Nb2WVC4 (niobium tungsten vanadium carbide) in No. 8; SOGGA11; volume of the unit cell (16 atoms): 172.9 Å³
Cd4S2SeTe in No. 8; Stillinger-Weber (force field); volume of the unit cell: 442.6 Å³; number of formula units Z: 2
Cd24Zn7NiO32 (cadmium zinc nickel oxide) in No. 8; r2SCAN; volume of the unit cell (Z = 2): 1920 Å³; volume per atom: 15.00 Å³
La2Ir3PtAl4 in P-4m2; r2SCAN; volume of the unit cell: 189.6 Å³; number of formula units Z: 1; volume per atom: 18.96 Å³
ZB AsIn; PBE; volume of the unit cell (Z = 4): 239.6 Å³
TiAl4C4 (titanium aluminum carbide) in No. 164; PBE; volume of the unit cell: 101.5 Å³; number of formula units Z: 1; volume per atom: 11.28 Å³
L12 TaIr3 in Pm-3m; vdW-DF3-opt2; volume of the unit cell: 59.44 Å³; number of atoms in the cell: 4; volume per atom: 14.86 Å³
Al2As2GaInSb2 in No. 6; LDA; volume of the unit cell (8 atoms): 211.2 Å³
CsRbNaYCl6 in F-43m; PBEsol; volume of the unit cell: 1193 Å³; number of formula units Z: 4
ZrWO4 (zirconium tungsten oxide) in No. 7; PBE; volume of the unit cell (Z = 2): 135.6 Å³; volume per atom: 11.30 Å³
CaGa2 intermetallic in No. 191; PBE; volume of the unit cell (3 atoms): 68.32 Å³
Mn3Na3P2Sb in No. 129; r2SCAN+rVV10; volume of the unit cell: 365.8 Å³; number of formula units Z: 2
Co2C in Pnnm; r2SCAN; volume of the unit cell: 53.26 Å³; number of atoms in the cell: 6
Al2As5BGa2 in No. 160; r2SCAN; volume of the unit cell (hexagonal axes, Z = 3): 631.7 Å³; volume per atom: 21.06 Å³
SrCa2Ag2Zn intermetallic in No. 12; HSE12; volume of the unit cell (24 atoms): 667.7 Å³
Ti6In2O (titanium indium oxide) in No. 225; MACE-MPA-0 (machine-learned potential); volume of the unit cell (Z = 4): 585.7 Å³
Rh2Ge in Pnma; r2SCAN; volume of the unit cell (Z = 4): 166.9 Å³; volume per atom: 13.91 Å³
Cd3HgSe4 (cadmium mercury selenide) in No. 38; HSE06; volume of the unit cell (16 atoms): 466.4 Å³
Be5Hf intermetallic in No. 191; PBE; volume of the unit cell (6 atoms): 61.16 Å³
Cu3VSSe3 in R3m; HSE06; volume of the unit cell (hexagonal axes): 529.6 Å³; number of atoms in the cell: 24
TlCrMo2O8 (thallium chromium molybdenum oxide) in No. 147; r2SCAN; volume of the unit cell: 198.6 Å³; number of formula units Z: 1; volume per atom: 16.55 Å³
Ba3VO5 (barium vanadium oxide) in No. 140; r2SCAN+U; volume of the unit cell (36 atoms): 628.2 Å³
Ba2IrPtSe6 in Fm-3m; LAK; volume of the unit cell: 1075 Å³; number of formula units Z: 4; volume per atom: 26.87 Å³
Cd2Mg2SSe3 in No. 156; r2SCAN; volume of the unit cell: 213.4 Å³; number of formula units Z: 1